rev-vdW-DF2+SOC run on rhombohedral CrAs2Se6 [No. 146] (remark: another spin order may be lower) finished: total magnetic moment per formula unit = 2.06 μB
r²SCAN+rVV10 run on Tl2US2F2 [C2/m] finished: total magnetic moment per formula unit = 2.00 μB
DFT-PBE run on hexagonal RuCoNi2 [No. 187] (remark: another spin order may be lower) finished: total magnetic moment per formula unit = 2.67 μB
HSEsol run on cubic Cs2TlCrF6 [No. 225] (remark: other calculations of this phase find no net moment) finished: total magnetic moment per formula unit = 3.0 μB
DFT-PBEsol run on orthorhombic PdNi2 [No. 71] finished: total magnetic moment per formula unit = 1.65 μB
r²SCAN+rVV10 run on monoclinic BiHg3SeS3Br [No. 6] finished: total magnetic moment per formula unit = 0.00 μB
DFT-r2SCAN run on monoclinic Cu5Au5Al2 [No. 12] finished: total magnetic moment per formula unit = 0.00 μB
DFT-r2SCAN run on cubic Ti3Mn3H [No. 227] finished: total magnetic moment per formula unit = 0.36 μB
r²SCAN+U run on minrecordite (CaZn(CO3)2) finished: total magnetic moment per formula unit = 0.00 μB
DFT-r2SCAN run on monoclinic TlOsTaO6 [No. 8] finished: total magnetic moment per formula unit = 0.00 μB
r²SCAN+rVV10 run on RuC4O4F6 [P-1] finished: total magnetic moment per formula unit = 1.00 μB
DFT-r2SCAN run on monoclinic Na4VO4F [No. 4] finished: total magnetic moment per formula unit = 0.00 μB
optB86b-vdW run on orthorhombic TlAgS [No. 63] finished: total magnetic moment per formula unit = 0.00 μB
DFT-HSE06 run on palmierite-type Sr3V2O8 finished: total magnetic moment per formula unit = 0.00 μB
DFT-r2SCAN run on triclinic Pd5Pt2Au2 [No. 2] finished: total magnetic moment per formula unit = 2.05 μB
vdW-DF-cx run on trigonal Ni31Si12 [No. 150] finished: total magnetic moment per formula unit = 0.00 μB